DFT results

Ag3Sn with gold occupying 7 out of 18 silver sites and antimony occupying 1 out of 6 tin sites
functional: r²SCAN
reaction volume change ΔV/V0 (elements → compound): -5.54 %
formation enthalpy ΔHf: -0.0448 eV/atom
formation energy relative to competing phases: 0.039 eV/atom

Pt7Zn12 with 7 of 24 Zn atoms replaced by Sb
functional: r²SCAN
remark: it fails the test of stability
reaction volume change ΔV/V0 (elements → compound): -2.82 %
formation enthalpy ΔHf: -0.3820 eV/atom
formation energy relative to competing phases: 0.1631 eV/atom